DFT results

According to HSE, the (110) surface of ZnSiAsP in I212121 (ending in ZnSiP2 over ZnSiAs2, from the bulk band edges) has a CBM depth below vacuum of 3.8 eV.